Task: estimate the r²SCAN+rVV10 result for SnSrBa2Se4 (P2/m).
Answer: volumetric mass density 5.11 g/cm^3, energy relative to competing phases 61 meV/atom and cohesive energy 4.45 eV per atom

Q: What does PBEsol give for antifluorite disodium selenide (-3% uniaxial deformation along [001])?
A: The volumetric mass density is 2.715 g/cm^3, the average distance from each atom to its closest neighbor is 2.918 Å, the minimum distance from Na to its nearest neighbors is 2.918 Å, the maximum distance from Na to its first-shell neighbors is 2.918 Å and the average strain perpendicular to the loading direction is 0.766 %.
In the lab, unstrained Na2Se (C1, Fm-3m) shows a density of 2.625 g/cm³.

Task: estimate the r2SCAN result for InSbSe2 (R-3m).
Answer: volumetric mass density 5.98 g/cm^3, cohesive energy 2.81 eV per atom and D(EF) 0.028 per eV per atom

Q: What does r2SCAN give for Sn3Na4S8 (P-4)?
A: The volumetric mass density is 2.80 g/cm^3, the energy relative to competing phases is 68 meV/atom and the cohesive energy is 3.37 eV per atom.
Measurements on Sn3Na4S8 (monoclinic, C2/c) find a density of 3.23 g/cm³.